1. monoclinic CaFeGe2O6 [P21/c]: r2SCAN+U formation energy -2.2 eV per atom
2. rhombohedral ordered Hf0.5Ti0.5NiSi [R3m]: HSE06 formation energy -0.8 eV per atom
3. monoclinic KAg2PSe3S [Cm]: r2SCAN+rVV10 formation energy -0.5 eV per atom
4. hexagonal Tl3V2Br9 [P63/mmc]: r2SCAN+U+rVV10 formation energy -1.0 eV per atom
5. hexagonal LaMgZn4 [P6/mmm]: r2SCAN formation energy -0.3 eV per atom
6. C30H28CuN8O6S2 [P-1]: r2SCAN+rVV10 formation energy -0.1 eV per atom
7. rhombohedral ordered ReS0.5Se0.5Te [R3m]: r2SCAN+D3(BJ) formation energy 0.0 eV per atom
8. orthorhombic Sc2HfSe4 [Cmmm]: r2SCAN formation energy -1.8 eV per atom
9. rhombohedral W4Cr3 [R-3m]: PBEsol formation energy 0.1 eV per atom
10. trigonal Sr6Ti9ReO26 [P-3m1]: r2SCAN+U formation energy -3.3 eV per atom
11. cubic Hg3Te2Cl2 [I213]: PBEsol+D3 formation energy -0.6 eV per atom
12. V0.25Mn0.75O2 [Pnma], random alloy: r2SCAN+U formation energy -2.0 eV per atom
13. orthorhombic Sc15OsMo8O48 [Fmm2]: r2SCAN formation energy -3.0 eV per atom
14. monoclinic Zn2Sb2O7 [C2/m]: HSE06 formation energy -1.3 eV per atom
15. trigonal Fr2OsF6 [P-3m1]: r2SCAN formation energy -2.5 eV per atom
16. monoclinic YInGaAlAs4 [Pm]: LDA formation energy -0.4 eV per atom
17. orthorhombic ordered Zr0.5Ti2.5Te2 [Cmmm]: rVV10 formation energy -0.5 eV per atom
18. orthorhombic ordered In0.8Ga0.2N [Imm2]: PET-OMat-S (machine-learned potential) formation energy 0.0 eV per atom
19. tetragonal Be4B (tetraberyllium boride) [P4/nmm]: vdW-DF2 formation energy 0.0 eV per atom [lab value: formation enthalpy -18.8 kcal/mol (298 K)]
20. Cr2Si [P31m]: r2SCAN formation energy -0.1 eV per atom
21. trigonal Y3C2 [P-3m1]: vdW-DF-cx formation energy -0.4 eV per atom
22. monoclinic ordered Ta0.25Nb0.75As0.5P0.5 [Cm]: PET-MAD-S 1.6 (machine-learned potential) formation energy -0.9 eV per atom
23. orthorhombic PbSnCdTe3 [Imm2]: PET-OMat-S (machine-learned potential) formation energy -0.3 eV per atom
24. monoclinic RbBi [P21/c]: r2SCAN+rVV10 formation energy -0.5 eV per atom
25. monoclinic Cd3Sn2Se2Te3 [C2/m]: LDA formation energy -0.3 eV per atom
26. K2Zr2O5 [Pnna]: r2SCAN formation energy -3.1 eV per atom
27. cubic TiTaFePt [F-43m]: r2SCAN+rVV10 formation energy -0.4 eV per atom
28. Cu2FeF6 [P21/c]: r2SCAN+U formation energy -2.1 eV per atom
29. monoclinic K2Dy(CO3)(PO4) [P21/m]: r2SCAN formation energy -2.6 eV per atom
30. tetragonal Rb2NbSeCl5 [I4mm]: PET-MAD-S 1.6 (machine-learned potential) formation energy -1.8 eV per atom
31. monoclinic ordered Cs1.5Na0.5AgP [Pm]: r2SCAN+rVV10 formation energy -0.4 eV per atom
32. tetragonal Zr2NbAl2 [P4/mbm]: r2SCAN formation energy -0.3 eV per atom